Simulation summary

| crystal | symmetry | functional | result |
|---|---|---|---|
| AlCu2 | P-3m1 | r2SCAN+SOC | unit cell volume 73.98 Å³; number of atoms in the cell 6 |
| Al5Pd2Sr | Immm | DFT-r2SCAN | unit cell volume 302.2 Å³; number of atoms in the cell 16 |
| TiTaB4 | Immm | DFT-r2SCAN | unit cell volume 105.7 Å³; number of atoms in the cell 12 |
| BeRuSi | I4mm | DFT-PBE | unit cell volume (6 atoms) 67.80 Å³; volume per atom 11.30 Å³ |
| ThBa2Li2S5 | C2/m | DFT-HSE06 | unit cell volume 500.5 Å³; number of formula units Z 2 |
| Pd2Zr4N | Fd-3m | DFT-r2SCAN | unit cell volume (Z = 16) 1947 Å³ |
| AlGaMgS3Te | P1 | LAK | unit cell volume 177.8 Å³; number of atoms in the cell 7 |
| B20 AlPt | - | TPSS | unit cell volume (Z = 4) 117.2 Å³ |